Q: What does r²SCAN give for ScMgB4 (Immm, orthorhombic)?
A: The mean Bader basin volume (Sc) is 9.3 Å³, the mean Bader basin volume (Mg) is 5.0 Å³ and the mean Bader basin volume (B) is 11.2 Å³.

Q: What does r²SCAN+rVV10 with HSE06 band edges give for a Ni5Ge3(100) [C2] contact on Ba2SnO4(001) [I4/mmm] (remark: this method failed a lab check: a barrier's change between two metals on one substrate)?
A: The electron barrier is 1.46 eV and the hole barrier is 2.96 eV.

Q: What does r²SCAN + SOC give for Hg2CdZnS4 (I-42m) (remark: The undoped crystal's own electrons and holes change the coefficient by 10 μV/K or more up to 10¹⁸ per cm³ at 900 K, and the second set's often at heavier doping and lower temperature too. Those values hang on the gap, and on giving electrons and holes the same relaxation time. r2SCAN usually makes a gap too narrow. HSE06 gives these bands a gap of 1.38 eV)?
A: The undoped Seebeck coefficient (a, 600 K) is -460 μV/K, the undoped Seebeck coefficient (a, 900 K) is -291 μV/K, the undoped Seebeck coefficient (c, 600 K) is -441 μV/K and the undoped Seebeck coefficient (c, 900 K) is -275 μV/K.

Q: What does r²SCAN+rVV10 give for a-Ge40Sb9Te51 (remark: a learned potential made the glass)?
A: The density is 5.62 g/cm³.

Q: What does r²SCAN+rVV10 give for CuTe(001) [Pmmn] grown on LiF(100) [Fm-3m]?
A: The shortest distance across is 3.33 Å and the interface dipole is 0.407 eV.

Task: estimate the r²SCAN+rVV10 result for the monazite-type LaPO4(010)–Ni(001) interface (remark: this method failed a lab check: a work of adhesion's change between two substrates).
Answer: work of separation 0.79 J/m², work of adhesion (at most twice the metal's surface energy) 0.79 J/m² and contact angle 137 degrees

Q: What does r²SCAN give for AuSn (Cmcm, orthorhombic)?
A: The electrons per atom (filled shells, Au 5d) is 9.6, the band centre from the Fermi level (filled shells, Au 5d) is -5.00 eV, the electrons per atom (filled shells, Sn 5s) is 1.7, the band centre from the Fermi level (filled shells, Sn 5s) is -6.89 eV, the electrons per atom (filled shells, Sn 5p) is 2.5 and the band centre from the Fermi level (filled shells, Sn 5p) is -3.64 eV.

Task: estimate the r²SCAN result for D023-vanadium trialuminide.
Answer: unscreened plasma energy of free electrons 3.27 eV, least unscreened plasma energy over polarisations 2.46 eV, lowest plasmon 17.36 eV, sunlight absorbed by an opaque piece 46 %, daylight through a 10 nm film 19 % and width of hyperbolic range 0.00 eV

Task: estimate the r²SCAN result for Ag3Te (I4/mmm, tetragonal).
Answer: states at the Fermi level per eV per atom of its element (Ag 4d) 0.016, states at the Fermi level per eV per atom of its element (Te 5s) 0.041 and states at the Fermi level per eV per atom of its element (Te 5p) 0.19

Task: estimate the rVV10 result for a free-standing 2D crystal of HfZrSnS6 (R3, rhombohedral) (1 layer).
Answer: surface ionization energy 6.76 eV

Task: estimate the r²SCAN with HSE06 band edges result for the Va_S defect in marcasite iron disulfide (in the growth that favours it most).
Answer: formation energy with Fermi level in mid gap 2.87 eV

Task: estimate the r²SCAN with HSE06 band edges result for a HfRh3 contact on GaN(0001) (remark: this method failed its lab check).
Answer: electron barrier 1.56 eV and hole barrier 1.60 eV